Compound, Symmetry, Case, Functional, Result, experiment
HS3Cl3F2, P1, no spin, r2SCAN+D4, density 1.99 g/cm³, -
γ-Fe2SiO4, Fd-3m, -, PBE+U, density 4.66 g/cm³, density = 4.85 g/cm³ (spinel)
YLaSiCl, "P3m1, #156", -, PBE, density 4.39 g/cm³; energy above competing phases 205 meV/atom; cohesive energy 4.72 eV/atom; states at Fermi level 0.58 per eV per atom, -
RhFe₆Mn, "R3̄m, #166", -, r²SCAN, density 8.14 g/cm³; cohesive energy 4.61 eV/atom; states at Fermi level 0.439 per eV per atom, -
ThCo2As2, P4/nmm, no spin, r²SCAN, density 10.30 g/cm³; cohesive energy 4.95 eV/atom; states at Fermi level 0.813 per eV per atom, -
InIrLa, "P6̄2m, #189", -, r²SCAN, density 10.61 g/cm³; cohesive energy 5.26 eV/atom; states at Fermi level 0.85 per eV per atom, -
Ca₂LiP, "P6₃/mmc, #194", -, r2SCAN+rVV10, density 1.89 g/cm³; cohesive energy 3.21 eV/atom; states at Fermi level 0.095 per eV per atom, -
VCsI₃, "Pm3̄m, #221", -, r2SCAN+rVV10, density 5.01 g/cm³; energy above competing phases 93 meV/atom; cohesive energy 3.18 eV/atom, -